First-principles data

We ran r2SCAN+rVV10 with HSE06 band edges on an iron-for-aluminum substitution in orthorhombic SrAl2Se4 (strontium aluminum selenide) in Cccm, No. 66 and found that its emission FWHM at 300 K for hole capture in charge state -1 is 0.33 eV.

We ran HSE06 on a titanium antisite on the strontium site in tausonite (SrTiO3) (remark: further charges may be stable; The perfect crystal gains by a distortion that a defect or a carrier set off in another calculation, so it is probably unstable at 0 K, and these numbers are for the undistorted form) and found that its emission FWHM at 300 K for hole capture in charge state +1 is 0.70 eV.

We ran r2SCAN+rVV10 with HSE06 band edges on a sodium-for-barium substitution in B1 BaTe (remark: further charges may be stable) and found that its PL band width W(300 K) for electron capture by the 0 state is 0.29 eV.

We ran DD-RSH-CAM on a molybdenum-for-gallium substitution in wurtzite GaN (remark: further charges may be stable) and found that its PL band width W(300 K) for electron capture by the +2 state is 0.59 eV.

When a vacant oxygen site in triclinic Ga3AlO6 (gallium aluminum oxide) in P-1, No. 2 (atomic position 2i: 0.23, 0.33, 0.39) is calculated with r2SCAN with HSE06 band edges (remark: further charges may be stable), the emission FWHM at 300 K for hole capture in charge state 0 is 0.70 eV.

When Al on Zr's site in HfZrO4 in P-1 is calculated with r2SCAN with HSE06 band edges, the PL band width W(300 K) for electron capture by the 0 state is 0.69 eV.

We ran r2SCAN+rVV10 with HSE06 band edges on a nitrogen-for-oxygen substitution in O1-NiO2 in P-3m1, No. 164 and found that its emission FWHM at 300 K for hole capture in charge state -1 is 0.26 eV.

When Mg on Y's site in spinel Y2MgS4 in Fd-3m is calculated with r2SCAN with HSE06 band edges, the PL band width W(300 K) for electron capture by the 0 state is 0.49 eV.

When a silicon antisite on the nitrogen site in orthorhombic Si2(CN2)N2 in Aea2, No. 41 (Wyck. 8b, frac. coords. 0.03 0.09 0.06) is calculated with r2SCAN with HSE06 band edges (remark: further charges may be stable), the PL band width W(300 K) for electron capture by the 0 state is 0.62 eV.

We ran r2SCAN+rVV10 with HSE06 band edges on a selenium antisite on the tungsten site in hexagonal W3Te2Se4 in P-6m2, No. 187 (position 1a, x/a = 0, y/b = 0, z/c = 0) and found that its PL band width W(300 K) for electron capture by the +1 state is 0.22 eV.

When a carbon-for-oxygen substitution in monoclinic CaP2O6 in Cc, No. 9 (position 4a, x/a = 0.11, y/b = 0.1, z/c = 0.54) is calculated with r2SCAN with HSE06 band edges, the emission FWHM at 300 K for hole capture in charge state -1 is 0.93 eV.

We ran HSE06 on a substitutional palladium dopant in cubic diamond (C) and found that its PL band width W(300 K) for electron capture by the +1 state is 0.38 eV.

We ran r2SCAN with HSE06 band edges on interstitial O in TiSn7O16 in Immm (remark: further charges may be stable) and found that its emission FWHM at 300 K for hole capture in charge state -2 is 0.72 eV.

We ran r2SCAN+rVV10 with HSE06 band edges on a vacant sulfur site in monoclinic K2ThSeS2 in C2/m, No. 12 (remark: further charges may be stable) and found that its emission FWHM at 300 K for hole capture in charge state +1 is 0.48 eV.

We ran r2SCAN+rVV10 with HSE06 band edges on a vacant antimony site in cubic K3Sb and found that its PL band width W(300 K) for electron capture by the +2 state is 0.29 eV.

When O on F's site in Cs2LiAl3F12 in R-3m (site 18h at 0.13 0.87 0.18) is calculated with r2SCAN with HSE06 band edges, the PL band width W(300 K) for electron capture by the 0 state is 0.94 eV.